Simulation summary

[HSE06 + SOC] ZnAs2O4 (P21/c), electrons: Seebeck coefficient at 600 K (doping 1e+18 per cm³) = -678 μV/K, Seebeck coefficient at 600 K (doping 1e+19 per cm³) = -479 μV/K, Seebeck coefficient at 600 K (doping 1e+20 per cm³) = -283 μV/K, Seebeck coefficient at 600 K (doping 1e+21 per cm³) = -112 μV/K
[HSE06 + SOC] LiLaGe2 (Pnma), holes: Seebeck coefficient at 600 K (doping 1e+18 per cm³) = 6 μV/K, Seebeck coefficient at 600 K (doping 1e+19 per cm³) = 6 μV/K, Seebeck coefficient at 600 K (doping 1e+20 per cm³) = 7 μV/K, Seebeck coefficient at 600 K (doping 1e+21 per cm³) = 6 μV/K
[HSE06 + SOC] BiGa2BO6 (C2/c), holes: Seebeck coefficient at 600 K (doping 1e+18 per cm³) = 713 μV/K, Seebeck coefficient at 600 K (doping 1e+19 per cm³) = 515 μV/K, Seebeck coefficient at 600 K (doping 1e+20 per cm³) = 318 μV/K, Seebeck coefficient at 600 K (doping 1e+21 per cm³) = 130 μV/K
[r2SCAN + SOC] ordered In0.25Ga0.75Sb (P-43m, #215), n-type carriers (remark: The undoped crystal's own electrons and holes change the coefficient by 10 μV/K or more up to 10¹⁸ per cm³ at 600 K and up to 10¹⁹ at 900 K, and the second set's often at heavier doping and lower temperature too. Those values hang on the gap, and on giving electrons and holes the same relaxation time. r2SCAN can close a real gap): Seebeck coefficient at 600 K (doping 1e+18 per cm³) = -108 μV/K, Seebeck coefficient at 600 K (doping 1e+19 per cm³) = -166 μV/K, Seebeck coefficient at 600 K (doping 1e+20 per cm³) = -128 μV/K
[HSE06 + SOC] RbPt2Se3 (R-3m), holes: Seebeck coefficient at 600 K (doping 1e+18 per cm³) = 701 μV/K, Seebeck coefficient at 600 K (doping 1e+19 per cm³) = 503 μV/K, Seebeck coefficient at 600 K (doping 1e+20 per cm³) = 308 μV/K, Seebeck coefficient at 600 K (doping 1e+21 per cm³) = 134 μV/K
[HSE06 + SOC] cubic double perovskite barium bismuthate, n-type carriers: Seebeck coefficient at 600 K (doping 1e+18 per cm³) = -85 μV/K, Seebeck coefficient at 600 K (doping 1e+19 per cm³) = -175 μV/K, Seebeck coefficient at 600 K (doping 1e+20 per cm³) = -128 μV/K
[HSE06 + SOC] LaAuO3 (Pbcm, #57), n-type carriers: Seebeck coefficient at 600 K (doping 1e+18 per cm³) = -743 μV/K, Seebeck coefficient at 600 K (doping 1e+19 per cm³) = -545 μV/K, Seebeck coefficient at 600 K (doping 1e+20 per cm³) = -347 μV/K, Seebeck coefficient at 600 K (doping 1e+21 per cm³) = -159 μV/K
[HSE06 + SOC] AgSnSbS4 (Imma, #74), n-type carriers: Seebeck coefficient at 600 K (doping 1e+18 per cm³) = -287 μV/K, Seebeck coefficient at 600 K (doping 1e+19 per cm³) = -252 μV/K, Seebeck coefficient at 600 K (doping 1e+20 per cm³) = -113 μV/K
[r2SCAN + SOC] LaTiGe3 (P6_3/mmc, #194), n-type carriers (remark: The undoped crystal's own electrons and holes change the coefficient by 10 μV/K or more up to 10²¹ per cm³ at 300 K, up to 10²¹ at 600 K and up to 10²¹ at 900 K, and the second set's often at heavier doping and lower temperature too. Those values hang on the overlap, and on giving electrons and holes the same relaxation time. HSE06 gives these bands no gap): Seebeck coefficient at 600 K (doping 1e+18 per cm³) = -11 μV/K, Seebeck coefficient at 600 K (doping 1e+19 per cm³) = -11 μV/K, Seebeck coefficient at 600 K (doping 1e+20 per cm³) = -11 μV/K, Seebeck coefficient at 600 K (doping 1e+21 per cm³) = -16 μV/K
[HSE06 + SOC] In2Se3 (Cc), holes: Seebeck coefficient at 600 K (doping 1e+18 per cm³) = 605 μV/K, Seebeck coefficient at 600 K (doping 1e+19 per cm³) = 409 μV/K, Seebeck coefficient at 600 K (doping 1e+20 per cm³) = 226 μV/K, Seebeck coefficient at 600 K (doping 1e+21 per cm³) = 91 μV/K
[HSE06 + SOC] Na2P2S6 (P2_1/m, #11), hole transport: Seebeck coefficient at 600 K (doping 1e+18 per cm³) = 766 μV/K, Seebeck coefficient at 600 K (doping 1e+19 per cm³) = 568 μV/K, Seebeck coefficient at 600 K (doping 1e+20 per cm³) = 370 μV/K, Seebeck coefficient at 600 K (doping 1e+21 per cm³) = 176 μV/K
[r2SCAN + SOC] LiCaAlN2 (P2_1/c, #14), hole transport: Seebeck coefficient at 600 K (doping 1e+18 per cm³) = 777 μV/K, Seebeck coefficient at 600 K (doping 1e+19 per cm³) = 578 μV/K, Seebeck coefficient at 600 K (doping 1e+20 per cm³) = 382 μV/K, Seebeck coefficient at 600 K (doping 1e+21 per cm³) = 195 μV/K
[r2SCAN + SOC] PdPt3Se8 (R-3m, #166), hole transport (remark: The undoped crystal's own electrons and holes change the coefficient by 10 μV/K or more up to 10²⁰ per cm³ at 300 K, up to 10²⁰ at 600 K and up to 10²¹ at 900 K, and the second set's often at heavier doping and lower temperature too. Those values, of which some even have their sign reversed, hang on the overlap, and on giving electrons and holes the same relaxation time. r2SCAN can close a real gap. HSE06 gives these bands a gap of 0.06 eV): Seebeck coefficient at 600 K (doping 1e+18 per cm³) = -32 μV/K, Seebeck coefficient at 600 K (doping 1e+19 per cm³) = -29 μV/K, Seebeck coefficient at 600 K (doping 1e+20 per cm³) = 5 μV/K, Seebeck coefficient at 600 K (doping 1e+21 per cm³) = 81 μV/K
[HSE06 + SOC] CoAuS2 (P6_3/mmc, #194), n-type carriers: Seebeck coefficient at 600 K (doping 1e+18 per cm³) = -723 μV/K, Seebeck coefficient at 600 K (doping 1e+19 per cm³) = -525 μV/K, Seebeck coefficient at 600 K (doping 1e+20 per cm³) = -329 μV/K, Seebeck coefficient at 600 K (doping 1e+21 per cm³) = -151 μV/K
[r2SCAN + SOC] Ba2Sn (Pnma, #62), n-type carriers (remark: The undoped crystal's own electrons and holes change the coefficient by 10 μV/K or more up to 10¹⁹ per cm³ at 600 K and up to 10¹⁹ at 900 K, and the second set's often at heavier doping and lower temperature too. Those values hang on the gap, and on giving electrons and holes the same relaxation time. r2SCAN usually makes a gap too narrow. HSE06 gives these bands a gap of 0.38 eV): Seebeck coefficient at 600 K (doping 1e+18 per cm³) = -102 μV/K, Seebeck coefficient at 600 K (doping 1e+19 per cm³) = -231 μV/K, Seebeck coefficient at 600 K (doping 1e+20 per cm³) = -114 μV/K, Seebeck coefficient at 600 K (doping 1e+21 per cm³) = -62 μV/K
[HSE06 + SOC] K2NiF4-type K2MgF4, hole transport (remark: The holes are so heavy that they may hop rather than move in bands, which the calculation assumes): Seebeck coefficient at 600 K (doping 1e+18 per cm³) = 888 μV/K, Seebeck coefficient at 600 K (doping 1e+19 per cm³) = 689 μV/K, Seebeck coefficient at 600 K (doping 1e+20 per cm³) = 492 μV/K, Seebeck coefficient at 600 K (doping 1e+21 per cm³) = 299 μV/K